Simulation summary

compound & theory & remark & result \\
\hline
TaSe₂ contact to ML phosphorene & r²SCAN+rVV10 with HSE06 band edges & this method failed a lab check: a barrier's change between two contacts, against spectra & n-type Schottky barrier height 1.301 eV; p-type Schottky barrier height 0.216 eV \\
WTe₂ (001)/MgI₂ (0001) interface & r²SCAN+rVV10 with HSE06 band edges & this method failed a lab check: a barrier's change between two metals on one substrate & n-type Schottky barrier height 2.09 eV; p-type Schottky barrier height 2.05 eV \\
bcc W (100)/ZnTe (100) interface, lattice match 2 & r²SCAN+rVV10 with HSE06 band edges & this method failed a lab check: a barrier's change between two metals on one substrate & n-type Schottky barrier height 0.495 eV; p-type Schottky barrier height 1.54 eV \\
YF₃ (001)/Pt (001) interface & r²SCAN+rVV10 with HSE06 band edges & - & n-type Schottky barrier height 5.30 eV \\